Within r2SCAN, Li<sub>3</sub>CuH<sub>5</sub> (space group P4/mbm) is found to have a D<sub>calc</sub> of 1.96 g cm⁻³, a decomposition energy ΔE<sub>d</sub> (compound minus competing phases) of 124 meV/atom, an E<sub>coh</sub> per atom of 2.44 eV atom⁻¹ and a DOS at the Fermi level of 0.20 per eV per atom. Within PBEsol, B1 MgS is found to have a mean κ<sub>lat</sub> (T = 300 K) of 18.19 W/m-K and a Tr(κ<sub>L</sub>)/3 at 300 K with zero isotopic mass variance of 19.14 W/m-K.